First-principles data

Task: estimate the GGA-PBEsol result for trigonal Cs₆OS₂ (No. 164).
Answer: lowest optical phonon at the zone centre (negative if imaginary) -30.93 cm⁻¹, mean electronic relative permittivity 4.401, long-wavelength refractive index (mean over directions) 2.098 and birefringence (extraordinary less ordinary index) 0.012